Simulation summary

Formula & Space group & Functional & Remark & Result \\
\hline
Sm3AgSiSe4S3 & P63 & r2SCAN+rVV10 & - & volume of the unit cell (24 atoms) 546.5 Å³ \\
ordered Hf$_{0.5}$Zr$_{0.5}$AgGa & P$\bar{6}$m2 & r2SCAN & - & cell volume V 108.2 Å³; number of atoms in the cell 6; volume per atom 18.03 Å³ \\
Ti$_5$Cu$_{13}$Se$_{16}$ & I$\bar{4}$2m & r2SCAN+rVV10 & - & unit-cell volume (Z = 2) 1417 Å³; volume per atom 20.84 Å³ \\
pyrite-type osmium ditelluride & - & r2SCAN+rVV10 & - & unit-cell volume (Z = 4) 264.4 Å³; volume per atom 22.03 Å³ \\
Ga$_7$B$_3$ & P$\bar{3}$m1 & r2SCAN & - & unit-cell volume (Z = 1) 147.8 Å³ \\
SrIr2 & Fd-3m & PBEsol & - & unit cell volume (24 atoms) 446.0 Å³ \\
ZrSiC$_2$ & P3m1 & LAK & - & volume of the unit cell (Z = 2) 108.7 Å³; volume per atom 13.59 Å³ \\
Al$_7$Co$_5$Pt$_2$ & P2/m & SevenNet-l3i5 (machine-learned potential) & - & volume of the unit cell (Z = 1) 174.5 Å³; volume per atom 12.46 Å³ \\
monoclinic Cu$_2$SiS$_3$ & - & r2SCAN+rVV10 & - & unit cell volume 413.3 Å³; number of formula units Z 4 \\
V$_3$Sr$_2$O$_9$ & Cc & r2SCAN+U & - & unit cell volume 740.9 Å³; number of formula units Z 4; volume per atom 13.23 Å³ \\
Hg3S2Te & P63mc & r2SCAN & - & unit cell volume (12 atoms) 350.3 Å³ \\
MoNbGe$_2$Si$_2$ & F222 & r2SCAN & - & unit cell volume 358.2 Å³; number of atoms in the cell 24 \\
hexagonal perovskite barium nickelate & - & WC & - & unit cell volume (Z = 2) 130.4 Å³ \\
NiRh$_2$ScB & P4/mmm & PBEsol & - & unit cell volume (5 atoms) 63.93 Å³ \\
AlCuNi & P3m1 & PBEsol & - & unit cell volume 71.78 Å³; number of formula units Z 2 \\
InAu$_3$Sc$_4$ & R$\bar{3}$m & PBEsol & - & unit cell volume (hexagonal axes, 24 atoms) 469.4 Å³ \\
Al$_3$W$_2$ & I4/mmm & LAK & - & conventional cell volume (10 atoms) 155.4 Å³ \\
Ni$_5$CoPtFe & P4/mmm & SevenNet-0 (machine-learned potential) & - & unit cell volume (8 atoms) 93.14 Å³ \\
In$_3$Ir$_3$NbTa$_2$ & Amm2 & PET-MAD-S 1.6 (machine-learned potential) & - & unit cell volume (18 atoms) 309.1 Å³; volume per atom 17.17 Å³ \\
HgSb & Pbca & r2SCAN+D4 & - & volume of the unit cell (Z = 8) 473.7 Å³ \\
ZnPb$_4$S$_4$Se & Cm & PET-OMat-S (machine-learned potential) & - & conventional cell volume (20 atoms) 555.7 Å³; volume per atom 27.78 Å³ \\
Na2YInO4 & P2/m & r2SCAN & - & volume of the conventional unit cell 104.6 Å³; number of formula units Z 1; volume per atom 13.07 Å³ \\
Pb₂Mg₂SeSTe₂ & Pm & r2SCAN & - & cell volume V 218.0 Å³; number of formula units Z 1 \\
Li2Mg2In & R3m & r2SCAN & - & volume of the unit cell (hexagonal axes) 295.2 Å³; number of atoms in the cell 15 \\
C$_{15}$H$_{14}$N$_2$O$_4$ & C2/c & r2SCAN+rVV10 & - & unit-cell volume 1270 Å³; number of formula units Z 4 \\
β-cuprous bromide & P6$_3$mc & r2SCAN+D3(BJ) & - & volume of the conventional unit cell (Z = 2) 88.68 Å³ \\
NaCl-type thulium nitride & - & PBEsol & not the ground state & cell volume V (Z = 4) 107.4 Å³ \\
RhNb & Pmma & r2SCAN & - & volume of the unit cell (4 atoms) 62.92 Å³ \\
Cs3CuSiTe4 & Cm & r2SCAN & - & cell volume V 772.7 Å³; number of formula units Z 2 \\
HfK$_4$Sb$_2$F$_{14}$ & P$\bar{1}$ & r2SCAN & - & unit-cell volume 342.9 Å³; number of formula units Z 1; volume per atom 16.33 Å³ \\
Pt3Ag7 & C2/m & PBEsol & - & unit cell volume 320.3 Å³; number of atoms in the cell 20 \\
ordered ZnGa$_2$Se$_{2.4}$S$_{1.6}$ & I$\bar{4}$2m & r2SCAN+rVV10 & - & unit-cell volume 1560 Å³; number of atoms in the cell 70 \\